Computed values

HSE06 + SOC predicts that electrons in CsCa(CO3)F [P-62m] has a 600 K Seebeck coefficient when doped to 1e+18 carriers per cubic centimeter of -507 uV/K, a 600 K Seebeck coefficient when doped to 1e+19 carriers per cubic centimeter of -311 uV/K and a 600 K Seebeck coefficient when doped to 1e+20 carriers per cubic centimeter of -134 uV/K.

r2SCAN + SOC gives hole transport in Pb2AuI7 [#2] (remark: The undoped crystal's own electrons and holes change the coefficient by 10 μV/K or more up to 10¹⁸ per cm³ at 600 K and up to 10¹⁹ at 900 K, and the second set's often at heavier doping and lower temperature too. Those values, of which some even have their sign reversed, hang on the gap, and on giving electrons and holes the same relaxation time. r2SCAN usually makes a gap too narrow. HSE06 gives these bands a gap of 1.29 eV) a 600 K Seebeck coefficient when doped to 1e+18 carriers per cubic centimeter of 687 uV/K, a 600 K Seebeck coefficient when doped to 1e+19 carriers per cubic centimeter of 529 uV/K, a 600 K Seebeck coefficient when doped to 1e+20 carriers per cubic centimeter of 334 uV/K and a 600 K Seebeck coefficient when doped to 1e+21 carriers per cubic centimeter of 151 uV/K.

r2SCAN + SOC gives free carriers (electrons) in Hg2P3Cl [#15] a 600 K Seebeck coefficient when doped to 1e+18 carriers per cubic centimeter of -516 uV/K, a 600 K Seebeck coefficient when doped to 1e+19 carriers per cubic centimeter of -321 uV/K, a 600 K Seebeck coefficient when doped to 1e+20 carriers per cubic centimeter of -146 uV/K and a 600 K Seebeck coefficient when doped to 1e+21 carriers per cubic centimeter of -77 uV/K.

HSE06 + SOC gives hole transport in Ca3C3Se [#187] a 600 K Seebeck coefficient when doped to 1e+18 carriers per cubic centimeter of 597 uV/K, a 600 K Seebeck coefficient when doped to 1e+19 carriers per cubic centimeter of 401 uV/K, a 600 K Seebeck coefficient when doped to 1e+20 carriers per cubic centimeter of 216 uV/K and a 600 K Seebeck coefficient when doped to 1e+21 carriers per cubic centimeter of 76 uV/K.